First-principles data

Ca4Rh7P6 in Im-3m
functional: DFT (r2SCAN)
hull distance: 104 meV/atom
cohesive energy per atom: 4.93 eV/atom
DOS at the Fermi level: 0.42 per eV per atom
bare linear specific-heat coefficient γb: 16.8 mJ/(mol K²)
crystal density: 6.57 g/cm^3

MgFeCrO4 in P4122
functional: r2SCAN+U
constant-volume heat capacity at 50 K: 7.0 J/(mol K)
constant-volume heat capacity at 100 K: 34.3 J/(mol K)
constant-volume heat capacity at 200 K: 93.1 J/(mol K)
constant-volume heat capacity at 298 K: 126.7 J/(mol K)
constant-volume heat capacity at 600 K: 160.3 J/(mol K)
constant-volume heat capacity at 1000 K: 169.4 J/(mol K)

Hf4VC5, (001) film, about 11 Å thick ({100} on the underlying cubic axes)
functional: PBEsol+DMFT
γel: 6.74 mJ/(mol K²)

LaNi3Al2 in P6/mmm
functional: DFT (r2SCAN)
hull distance: 47 meV/atom
cohesive energy per atom: 4.69 eV/atom
DOS at the Fermi level: 0.54 per eV per atom
bare linear specific-heat coefficient γb: 7.56 mJ/(mol K²)
crystal density: 6.53 g/cm^3